First-principles data

We ran DFT (r2SCAN) on GeSiON2 [Cm] and found that its cell volume V (20 atoms) is 254.4 Å³.
We ran DFT (r2SCAN) on PTeO3F3 [Cc] and found that its cell volume V (32 atoms) is 569.0 Å³.
When NbAlPb2O6 [Fm-3m, #225] is calculated with hybrid DFT (HSE06), the cell volume V (Z = 4) is 479.5 Å³ and the volume per atom is 11.99 Å³.
We ran DFT (r2SCAN) on In7NP6 [I-4m2, #119] and found that its cell volume V is 672.3 Å³ and its number of atoms in the cell is 28.